First-principles data

| formula | symmetry | theory | result |
|---|---|---|---|
| BaLaMgRuO₆ | No. 82 | r2SCAN meta-GGA | avg. spin mag. moment per Ru (own + induced) 2.91 μB |
| KCrS2 | R-3m | r2SCAN meta-GGA | avg. spin mag. moment per Cr (own + induced) 3 μB |
| Ba3ScIr2O9 | P-3m1 | r2SCAN meta-GGA | avg. spin mag. moment per Ir (own + induced) 1.49 μB |
| YSc2Rh | Pnma | r2SCAN meta-GGA | avg. spin mag. moment per Sc (own + induced) 0.28 μB |